Computed values

compound & symmetry & method & result \\
\hline
MgCrB4 & No. 191 & r2SCAN & 3d-projected local density of states at the Fermi level per eV per chromium atom 0.87; 2p-projected local density of states at the Fermi level per eV per boron atom 0.17 \\
Mg3CoPd2Sn3 & No. 189 & r2SCAN & plasma frequency ωp 3.67 eV; root-mean-square Fermi velocity 5.44 ×10⁵ m/s; ρ0 × λ 21.1 ×10⁻¹⁶ Ω m²; smallest principal plasma frequency 3.43 eV; maximum plasma frequency 4.10 eV; ρ0λ along the best axis 17.4 ×10⁻¹⁶ Ω m² \\